| compound | space group | system | functional | mean in-plane tensile surface stress [N/m] |
|---|---|---|---|---|
| tetragonal Ho3Al2 | P4_2/mnm, #136 | (1 0 1) slab, top layer Ho, then Al | r²SCAN | 0.9 |
| orthorhombic Y6RhTe2 | Pnma, #62 | (1 0 1) slab, top layer Y, then 2 Y | r2SCAN+rVV10 | 1.3 |
| tetragonal Nb8Ru | I4/mmm, #139 | (1 0 1) slab, top layer half a layer of Nb2Ru, then 3 Nb | r²SCAN | 2.2 |
| tetragonal LiIrSn4 | I4/mcm, #140 | (1 0 1) slab, top layer half a layer of Li, then Sn | r²SCAN | 1.4 |